crystal, symmetry, theory, result
NiTeO₄, "P2₁/c, no. 14", DFT (r2SCAN), volume of the conventional unit cell 131.3 Å³; number of atoms in the cell 12; volume per atom 10.94 Å³
In₄PSb₃, "Amm2, no. 38", DFT-PBEsol, volume of the conventional unit cell 514.6 Å³; number of formula units Z 2
Nb₂NaKO₆, "Pm, no. 6", DFT (r2SCAN), volume of the conventional unit cell (10 atoms) 127.3 Å³
Zn₃MgSe₂Te₂, "P3m1, no. 156", DFT-PBEsol, volume of the conventional unit cell 418.4 Å³; number of formula units Z 2
C₇H₈BrNO₂S, "P2₁/c, no. 14", r²SCAN+rVV10, volume of the conventional unit cell (Z = 4) 859.2 Å³; volume per atom 10.74 Å³
AsAlB₂N₄, "P3m1, no. 156", PBE+D3(BJ), volume of the conventional unit cell 156.9 Å³; number of formula units Z 2; volume per atom 9.806 Å³
RhTiSc, "P-62m, no. 189", OFR2, volume of the conventional unit cell (9 atoms) 159.7 Å³
Th₂CrN₄, "I4/mmm, no. 139", DFT (r2SCAN), volume of the conventional unit cell 182.4 Å³; number of formula units Z 2
Zr₄UN₅, "I4/m, no. 87", DFT (r2SCAN), volume of the conventional unit cell (Z = 2) 250.2 Å³
VRbSiO₄, "Pna2₁, no. 33", PBE+U, volume of the conventional unit cell (Z = 4) 486.6 Å³
Bi₂Pd₂Ba, "P2₁/m, no. 11", DFT (r2SCAN), volume of the conventional unit cell 265.2 Å³; number of formula units Z 2
Al₃Ga₃P₄As₂, "P3m1, no. 156", Hartree-Fock, volume of the conventional unit cell (Z = 1) 265.1 Å³
Ag₄IBr₃, "I-42m, no. 121", r²SCAN+rVV10, volume of the conventional unit cell 493.0 Å³; number of atoms in the cell 16; volume per atom 30.81 Å³
Ti4CN3, P4/mmm, PET-OMAD-S (machine-learned potential), volume of the conventional unit cell 75.33 Å³; number of atoms in the cell 8
AlMo₄Nb₂Ti, "C2/m, no. 12", DFT (r2SCAN), volume of the conventional unit cell (Z = 2) 257.3 Å³; volume per atom 16.08 Å³
BiTlO₂, "C2/c, no. 15", DFT-PBE, volume of the conventional unit cell (Z = 4) 393.8 Å³
Ga13C2, R-3m, DFT (r2SCAN), "volume of the conventional unit cell (hexagonal axes, 45 atoms) 874.0 Å³; volume per atom 19.42 Å³"
InNiAuAg, "P3m1, no. 156", PET-OMat-S (machine-learned potential), volume of the conventional unit cell (4 atoms) 70.04 Å³; volume per atom 17.51 Å³
Nb₂FeBa₃O₉, "P-3m1, no. 164", r²SCAN+U, volume of the conventional unit cell 207.9 Å³; number of formula units Z 1
Pt, Fm-3m, DFT (LDA), volume of the conventional unit cell (4 atoms) 58.80 Å³
CaBe2Ge2-type Ni₂NdAs₂, -, DFT (r2SCAN), volume of the conventional unit cell (10 atoms) 165.0 Å³
FeAgBr₄, "I-4, no. 82", r²SCAN+rVV10, volume of the conventional unit cell (12 atoms) 364.2 Å³; volume per atom 30.35 Å³
Mg2GeSi2O8, C2/m, SevenNet-l3i5 (machine-learned potential), volume of the conventional unit cell 281.6 Å³; number of atoms in the cell 26
Sn3VSe3Te5, P3m1, rev-vdW-DF2, volume of the conventional unit cell 330.3 Å³; number of atoms in the cell 12
PdTaTe₅, "Cmcm, no. 63", r²SCAN+D3(BJ), volume of the conventional unit cell 779.5 Å³; number of atoms in the cell 28
GaCo₂, "I4/mmm, no. 139", DFT (r2SCAN), volume of the conventional unit cell 70.38 Å³; number of formula units Z 2
RhZnNa₂O₄, "P2/m, no. 10", hybrid DFT (HSE06), volume of the conventional unit cell 86.16 Å³; number of atoms in the cell 8; volume per atom 10.77 Å³
CuFe₂Hf₅, "Cm, no. 8", DFT (r2SCAN), volume of the conventional unit cell (48 atoms) 865.0 Å³
Si, "C2/m, no. 12", DFT (r2SCAN), volume of the conventional unit cell 336.2 Å³; number of atoms in the cell 16
Tl₄GeS₄, "Cc, no. 9", DFT (r2SCAN), volume of the conventional unit cell (36 atoms) 1033 Å³
InZnTi₂, "P4/mmm, no. 123", DFT (r2SCAN), volume of the conventional unit cell (4 atoms) 69.28 Å³
Ga₂BaSe₄, "P4/nbm, no. 125", DFT (r2SCAN), volume of the conventional unit cell 409.5 Å³; number of atoms in the cell 14